With r²SCAN, we obtain for Mg7Ga2 [#162] a R at λ = 450 nm of 88 %, a R at λ = 550 nm of 87 %, a R at λ = 633 nm of 86 % and a R at λ = 650 nm of 86 %.
Calculations on CaPd3Au2 [#191] with r²SCAN yield a N(EF) of 0.45 per eV per atom.
With r2SCAN+U, we obtain for Sr3ZnNiO6 [#167] an rms thermal displacement of O atoms parallel to c at 298 K of 0.079 Å and a square root of the mean-square displacement (MSD) of O along an axis normal to c at 298 K of 0.080 Å.
With r²SCAN, we obtain for Li2CdGeSe2Te2 [#42] (+2% equibiaxial strain in (010)) a lowest q = 0 optical phonon frequency ν_opt (minus sign if imaginary) of 43.14 cm^-1.
With r²SCAN, we obtain for Ca5Hg3 [I4/mcm] a mean Bader charge on calcium atoms of 1.28 e and a mean Bader charge on mercury atoms of -2.12 e.
With r²SCAN, we obtain for Zr5Zn4Si4 [#87] an absorptive part of the interband relative permittivity at 3 eV of 18 and an absorptive part of the interband relative permittivity at 5 eV of 13.
Calculations on Ba3Fe2PbO9 [P-3m1] with HSE yield a calculated Eg of 0.0 eV.
With r2SCAN+rVV10, we obtain for the 119Sn Mössbauer spectrum of CdIn2SnBr6 [P4mm] a Sn isomer shift relative to CaSnO3 or SnO2 of 4.09 mm/s, a QS(Sn) of 0.52 mm/s, a main component Vzz of the EFG tensor at Sn of -6.30 ×10²¹ V/m² and an electric field gradient asymmetry η at the tin nucleus of 0.00.
With r2SCAN+U shifted to the HSE06 gap, we obtain for U6O11 [Cm] a static refractive index n(0) of 3.13, a high-frequency dielectric constant ε∞ of 9.78, a refractive index at 589 nm of 2.06, a birefringence in the long-wavelength limit of 1.342, a double refraction for 589 nm light of 0.664 and a photon energy hν at the 1 per micron onset of direct absorption of 0.71 eV.
Calculations on the neutral Ru vacancy (VRu) in Zr6RuIn [#148] (32-atom host supercell) with HISS yield a density of states within about 0.4 eV of the Fermi energy of 0.689 states/eV per atom.
Calculations on ScMgAu2Zn2 [#164] with r²SCAN yield a mean Bader charge on scandium atoms of 1.62 e, a mean Bader charge on magnesium atoms of 1.59 e, a mean Bader charge on gold atoms of -1.61 e and a mean Bader charge on zinc atoms of 0.00 e.
With r²SCAN, we obtain for N incorporated on the O sublattice (NO) in RbAgO2 [#47] (1 out of 16) a substitution energy of 3.6 eV.
With r²SCAN, we obtain for AgPdF6 [#2] a mean atomic volume of 13 A^3/atom.
With r²SCAN, we obtain for Pd6BiTe [#123] a ρλ figure of merit along the worst transport axis of 19.3 ×10⁻¹⁶ Ω m².
With r²SCAN, we obtain for Na4Y3AsS8 [#166] a ΔEf of -1.7 eV atom⁻¹.
With r²SCAN, we obtain for palladium pyrophosphate [#15] (calculated at 300 K) a median phonon MFP for thermal transport of 73 nm, a median group velocity vg of the heat carriers of 3.1 km/s and a median relaxation time of heat-carrying phonons of 21 ps.
Calculations on Ta2GaSi [#160] with PET-OMAD-S (machine-learned potential) (remark: doubtful: it relaxed to a cell whose proportions differ from the given one's by over 8%) yield a mean atomic volume of 17 A^3/atom.
With r2SCAN+rVV10 shifted to the HSE06 gap, we obtain for NaTl2HoI6 [#146] an ordinary-ray index of refraction at a wavelength of 589 nm of 2.21 and a real part of the refractive index for E ∥ c at 589 nm of 2.16.
With r²SCAN, we obtain for Sr3Al2Ge3 [#63] a mean Bader charge on strontium atoms of 1.32 e, a mean Bader charge on aluminum atoms of 1.24 e and a mean Bader charge on germanium atoms of -2.14 e.
Calculations on ZrTa2Ir9 [P4/mmm] with r²SCAN yield a mean Bader charge on zirconium atoms of 1.86 e, a mean Bader charge on tantalum atoms of 1.80 e and a mean Bader charge on iridium atoms of -0.61 e.
With r²SCAN, we obtain for BaLa2F8 [#12] (remark: elastically unstable) a stiffness coefficient c11 of 149 GPa, a stiffness coefficient c12 of 39.9 GPa, a stiffness coefficient c13 of 30.1 GPa, a stiffness coefficient c22 of 147 GPa, a stiffness coefficient c23 of 47.3 GPa and a stiffness coefficient c33 of 114 GPa.
With r²SCAN, we obtain for Sc3RhIn2GaGe2 [Amm2] an unscreened free-electron (Drude) plasma energy of 2.69 eV, an energy of the lowest-lying plasmon of 14.67 eV, a fraction of incident sunlight absorbed by an opaque specimen of 50 %, a daylight transmittance of a 10 nm film of 20 %, a width of the hyperbolic frequency range of 0.00 eV and an average interband contribution to Im(ε) in the 800–2500 nm range of 17.
Calculations on La5Ge2Sb [#140] with r²SCAN yield a D(EF) with spin-orbit interaction of 0.77 per eV per atom.
With r2SCAN+rVV10, corrected for spin-orbit coupling, we obtain for CsInTe2 [#15] a ΔEf of -0.9 eV atom⁻¹.
Calculations on CrFe2Ni9 [P4/mmm] with MACE-MPA-0 (machine-learned potential) yield a Voigt–Reuss–Hill shear modulus of 106.1 GPa, a Young's modulus (Voigt–Reuss–Hill average) of 271.7 GPa, a c11 of 304.3 GPa, a c12 of 159.4 GPa, a c13 of 154.2 GPa and a c33 of 309.6 GPa.
With HSE, we obtain for LuBiO4 [#15] a high-frequency dielectric constant ε∞ of 5.10, an optical index n of 2.26, an optical birefringence of 0.161, a reflectivity below the band gap of 0.149 and an electronic polarizability of 10.5 Å³ per formula unit.
With r2SCAN+rVV10, we obtain for La2CuInSe4 [Cmcm] (remark: has imaginary modes) a most negative phonon frequency of -18 cm^-1, a phonon cut-off frequency ν_max of 216 cm^-1 and a highest zone-centre LO frequency of 216 cm^-1.
With r2SCAN, from the optical spectrum, we obtain for Mg2AlTi9N12 [#164] a plasma frequency of the conduction electrons of 5.18 eV.
With r2SCAN with HSE06 band edges, we obtain for the O vacancy (VO) in M'-type yttrium tantalate (on the 4g position, fractional coordinates 0.27, 0.44, 0.99) an unpaired-spin count for q = +2 of 0.00, an unpaired-spin count for q = +1 of 1, an unpaired-spin count for q = 0 of 0.00, an unpaired-spin count for q = -1 of 1 and an unpaired-spin count for q = -2 of 0.00.
With r2SCAN+rVV10, we obtain for Th2Ga2Te [#166] a volume-normalised absorption cross-section of a small spherical particle in water over 400–700 nm of 17 μm²/μm³ and a volume-normalised absorption cross-section of a small spherical particle in water over 700–1350 nm of 6.1 μm²/μm³.
With r2SCAN+rVV10, we obtain for AgBiO2 [#11] (calculated at 600 K) a κL of 1.8 W m⁻¹ K⁻¹, a monoisotopic lattice thermal conductivity of 1.8 W m⁻¹ K⁻¹, a lattice thermal conductivity of a polycrystal with 100 nm grains of 1.6 W m⁻¹ K⁻¹, a phonon thermal diffusivity of 0.77 mm²/s, an isochoric heat capacity per unit volume of 2.37 MJ/(m³ K) and a heat-capacity-weighted anharmonic linewidth (% of frequency) of 7.4.
Calculations on Sr2PdCuIn4 [#38] with r²SCAN yield a stiffness coefficient c11 of 91.7 GPa, a stiffness coefficient c12 of 47.7 GPa, a stiffness coefficient c13 of 23.1 GPa, a stiffness coefficient c22 of 97.0 GPa, a stiffness coefficient c23 of 38.9 GPa and a stiffness coefficient c33 of 56.5 GPa.